DFT results

HSE12s predicts that W₆PtAl (space group Pm3̄, cubic) (on the lattice of Nb6PtAl) has a density of states within about 0.2 eV of the Fermi level of 0.311 states/eV per atom.
DFT (PBEsol) gives MnCo₃Ga₄ (space group P4/mmm, tetragonal) a density of states within about 0.2 eV of the Fermi level of 0.427 states/eV per atom, a spin polarisation near the Fermi level of 1.23 %, a shear modulus (Hill average) of 79.45 GPa, a Young's modulus (Hill average) of 207.5 GPa, an elastic constant C11 of 284.5 GPa and an elastic constant C12 of 115.0 GPa.
DFT-LDA gives AgGa₂Si₅ (space group C2/m, monoclinic) (remark: doubtful) a density of states within about 0.2 eV of the Fermi level of 0.327 states/eV per atom.
HSE06 hybrid DFT gives Zr₄WCr (space group P4/mmm, tetragonal) (on the lattice of Ta4WCr) a density of states within about 0.2 eV of the Fermi level of 0.900 states/eV per atom, a spin polarisation near the Fermi level of 0.93 % and a largest spin moment on one atom of 2.409 μB.
WC predicts that RuCuAl₃ (space group I4mm, tetragonal) (+6.75% shear strain between [110] and [001]) has a density of states within about 0.2 eV of the Fermi level of 0.279 states/eV per atom and an energy relative to the unstrained cell of 20.02 meV/atom.
r2SCAN meta-GGA predicts that a (101) film of TiAg (about 14 Å thick, with Au for the outermost Ag) has a density of states within about 0.2 eV of the Fermi level of 0.663 states/eV per atom.
r2SCAN meta-GGA predicts that D022 HfAl₃ has a density of states within about 0.2 eV of the Fermi level of 0.299 states/eV per atom and a mean Fermi velocity of 6.920 10⁵ m/s.
r2SCAN meta-GGA predicts that hexagonal close-packed Ru (-1.5% uniaxial strain along [0001]) has a density of states within about 0.2 eV of the Fermi level of 0.759 states/eV per atom, a mean Fermi velocity of 6.824 10⁵ m/s and a uniaxial stress, positive in tension of -8.811 GPa.
r2SCAN+rVV10 gives Ge₂MnSe₄ (space group R3̄m, rhombohedral) (at 1 GPa) (remark: doubtful: two programs disagree under rVV10) a density of states within about 0.2 eV of the Fermi level of 0.380 states/eV per atom and a spin polarisation near the Fermi level of 48.48 %.
DFT (PBEsol) predicts that Fe3CoNi4 (space group P4/mmm) has a density of states within about 0.2 eV of the Fermi level of 0.762 states/eV per atom, a spin polarisation near the Fermi level of -47.17 %, a largest spin moment on one atom of 2.536 μB, a magnetocrystalline anisotropy (positive for an easy axis) of 0.036 meV/atom, a magnetocrystalline anisotropy per volume (positive for an easy axis) of 0.540 MJ/m³ and an orbital moment of the most magnetic element of 0.052 μB.
r2SCAN meta-GGA predicts that CrTiTaC3 (space group Imm2) (on the lattice of CrZrTaC3) has a density of states within about 0.2 eV of the Fermi level of 0.253 states/eV per atom, a spin polarisation near the Fermi level of 35.13 % and a largest spin moment on one atom of 2.671 μB.
DFT-LDA gives Ni₃Si (space group Fm3̄m, cubic) (on the lattice of Mn3Si) a density of states within about 0.2 eV of the Fermi level of 0.642 states/eV per atom, a mean Fermi velocity of 4.663 10⁵ m/s and a largest spin moment on one atom of 0.000 μB.
DFT (PBEsol) predicts that Au2InPdSb2 (space group R3m) has a density of states within about 0.2 eV of the Fermi level of 0.488 states/eV per atom.
r2SCAN meta-GGA gives TiRh₄Zn₂Ge (space group P4/mmm, tetragonal) (+1% biaxial strain in the (001) plane) a density of states within about 0.2 eV of the Fermi level of 0.313 states/eV per atom, an energy relative to the unstrained cell of 2.153 meV/atom and a mean in-plane stress, positive in tension of 2.166 GPa.
r2SCAN+D4 gives CaGa₃Al₄ (space group P4/mmm, tetragonal) (on the lattice of SrGa3Al4) a density of states within about 0.2 eV of the Fermi level of 0.231 states/eV per atom.
DFT (PBEsol) predicts that Mg₂NbPd₃ (space group P4/mmm, tetragonal) has a density of states within about 0.2 eV of the Fermi level of 0.417 states/eV per atom, a shear modulus (Hill average) of 59.50 GPa, a Young's modulus (Hill average) of 155.1 GPa, an elastic constant C11 of 223.1 GPa, an elastic constant C12 of 71.37 GPa and an elastic constant C13 of 110.1 GPa.
DFT-LDA gives Sc₂Cd (space group Cmcm, orthorhombic) (on the lattice of Sc2Zn) a density of states within about 0.2 eV of the Fermi level of 1.160 states/eV per atom.
r2SCAN+rVV10 gives Nb2Mo2CN3 (space group P3m1) (-2.4% uniaxial strain along [0001]) a density of states within about 0.2 eV of the Fermi level of 0.400 states/eV per atom.
r2SCAN+rVV10 predicts that YRhZn (space group P6̄2m, hexagonal) has a density of states within about 0.2 eV of the Fermi level of 0.490 states/eV per atom.
HSEsol predicts that HfZn (space group P4/nmm) has a density of states within about 0.2 eV of the Fermi level of 0.427 states/eV per atom and a mean Fermi velocity of 5.748 10⁵ m/s.
DFT-LDA predicts that YCu₄Al (space group F4̄3m, cubic) (on the lattice of ScCu4Al) has a density of states within about 0.2 eV of the Fermi level of 0.159 states/eV per atom.
r2SCAN meta-GGA predicts that Ti₅Fe (space group C2/m, monoclinic) has a density of states within about 0.2 eV of the Fermi level of 1.195 states/eV per atom.
rMS-RPBEl predicts that Heusler VNi2Sn (space group Fm-3m) has a density of states within about 0.2 eV of the Fermi level of 1.078 states/eV per atom, a mean Fermi velocity of 2.279 10⁵ m/s, a spin polarisation near the Fermi level of 36.72 % and a largest spin moment on one atom of 1.710 μB.
HSE06 hybrid DFT predicts that UMn₂Sn₂ (space group I4/mmm, tetragonal) (remark: not the ground state; doubtful: the average over energy may be far from the value at the Fermi level itself, and can even change the other way) has a density of states within about 0.2 eV of the Fermi level of 0.320 states/eV per atom.